Simulation summary

ordered LaIn0.5Ga0.5 (P4/mmm) / WC / E_f -0.52 eV atom⁻¹
C11H15ClN2O3S (P-1) / r2SCAN+rVV10 / E_f -0.29 eV atom⁻¹
Hf2Ti4Ge3C3 (C2/c) / DFT (r2SCAN) / E_f -0.89 eV atom⁻¹
Zn2CdIn3P3Se3 (Cm) / hybrid DFT (HSE06) / E_f -0.56 eV atom⁻¹
Ho2Fe3Al (R-3m) / DFT (r2SCAN) / E_f -0.17 eV atom⁻¹
Rb2Hg2SnI4 (I4/mmm) / r2SCAN+rVV10 / E_f -0.91 eV atom⁻¹
Ta4W3 (I4/mmm) / DFT (r2SCAN) / E_f -0.07 eV atom⁻¹
YPo3 (Cmcm) / rev-vdW-DF2 / E_f -0.75 eV atom⁻¹